DFT results

According to r²SCAN, monoclinic CuTa$_2$(P$_2$O$_7$)$_3$ (space group P2$_1$/c) has a magnitude of the Cu spin magnetic moment with spin-orbit coupling of 0.78 μ_B and a total spin moment (SOC included) of 1.00 μB per formula unit. According to RPA+ on HSE06's orbitals, interstitial Hf diffusion in zinc-blende gallium(III) phosphide (net charge +4) has a migration energy for three-dimensional diffusion of 2.40 eV. According to r2SCAN+rVV10, Sr3PoSe2 (space group P-3m1) has an E_above_hull of 25 meV per atom, a cohesive energy of the solid of 4.43 eV atom⁻¹, a density ρ of 5.25 g cm⁻³ and a heat of formation with spin-orbit effects included of -2.117 eV atom⁻¹. Experiment gives B4C (trigonal, R-3m) a refractive index of 3.231 (at 589 nm). At the r²SCAN level, monoclinic boron carbide (space group Cm) shows a refractive index n for polarisation along θ = 21° from z, φ = 0° from x of 2.579, a n (E ∥ b) of 2.611 and a refractive index n for polarisation along θ = 69° from z, φ = 180° from x of 2.619. According to r²SCAN, the 99Ru Mössbauer spectrum of trigonal La$_6$Ge$_2$RuS$_{14}$ (space group P3) has a Ru IS vs. Ru metal of -0.76 mm/s, a Ru quadrupole coupling constant of -0.06 mm/s, a principal component of the electric field gradient at the ruthenium site of -0.81 ×10²¹ V/m² and a Ru quadrupolar asymmetry parameter η$_Q$ of 0.00. At the Boltzmann equation in r2SCAN+rVV10 level, monoclinic AgCuIn$_2$Te$_2$Se$_2$ (space group C2) shows a wave-like tunneling fraction of the lattice thermal conductivity at room temperature from the Boltzmann transport equation with r2SCAN of 5.00 %, a lattice thermal conductivity anisotropy ratio κ$_{max}$/κ$_{min}$ at room temperature (BTE, r2SCAN) of 1.28, a lattice thermal conductivity along the least conductive direction at room temperature (BTE, r2SCAN) of 1.82 W/(m·K), a mean relative spectral width of the phonon modes at room temperature from Boltzmann transport theory at the r²SCAN level of 3.50 % and a direction-averaged lattice thermal conductivity κ$_L$ at room temperature from dispersion-corrected r2SCAN of 2.08 W/(m·K). At the r²SCAN level, monoclinic Ti$_3$SnO$_8$ (space group P2) shows a constant-volume specific heat capacity at 298 K of 0.564 J/(g K). At the r²SCAN level, a dilute Ge solute in cubic W$_7$Mo (space group Im$\bar{3}$m) shows a Ge solution energy E$_{sol}$ of 0.93 eV, an enthalpy of solution of Ge at saturation of 1.51 eV and a change in supercell volume due to one Ge atom of -1.5 Å³. According to r²SCAN, the 121Sb Mössbauer spectrum of triclinic FeSb$_4$O$_{12}$ (space group P1) has a mean isomer shift δ with respect to InSb of 8.30 mm/s. At the r²SCAN level, type-II clathrate silicon shows a stiffness coefficient c$_{11}$ of 150 GPa, a stiffness coefficient c$_{12}$ of 48.9 GPa and a stiffness coefficient c$_{44}$ of 49.6 GPa. According to r2SCAN+rVV10, trigonal K$_3$BrCl$_2$ (space group P$\bar{3}$m1) has a minimum potassium–chlorine bond distance d$_{min}$ of 3.13 Å and a minimum potassium–bromine bond distance d$_{min}$ of 3.24 Å. At the HSE level, monoclinic AlAsS$_3$ (space group C2/m) shows a theoretical minimum direct band gap of 2.24 eV and a theoretical band gap with SOC of 2.24 eV. According to r2SCAN+D3(BJ), trigonal MgAl$_2$SnO$_6$ (space group P$\bar{3}$m1) (at 3 GPa) has an energy at which optical absorption first reaches 10 per micrometre of 5.533 eV, an optical reflectance for 589 nm light of 8.917 %, an index of refraction n for 589 nm light of 1.844, an extinction coefficient k at 589 nm of 0.099, an index of refraction n for 193 nm light of 1.997 and an extinction coefficient k at 193 nm of 0.302. According to r2SCAN+rVV10 shifted to the HSE06 gap, TlPdScCl6 (space group P312) has a refractive index extrapolated to infinite wavelength of 1.94, an electronic contribution to the dielectric constant of 3.78, an index of refraction n for 589 nm light of 2.05, a static electronic birefringence of 0.004, a Δn at 589 nm of 0.023 and a threshold energy for direct absorption of 1 per micrometer of 2.49 eV. At the r²SCAN level, orthorhombic CaInAlS$_4$ (space group Cmcm) (at 300 K) shows a κ$_L$ ∥ a (within one 100 nm grain) of 3.3 W/(m·K), a b-axis κ$_{ph}$ within one 100 nm crystallite of 2.1 W/(m·K) and a lattice contribution to the thermal conductivity along c within one grain of size 100 nm of 4.7 W/(m·K). At the r2SCAN+DMFT at 600 K with a fixed double counting level, LaFe4Sb12 (space group Im-3) shows a magnetic-ion share of the DMFT DOS at the gap edge where that share is smaller (0 if gapless or if a wide band sets the gap) of 0.00 %.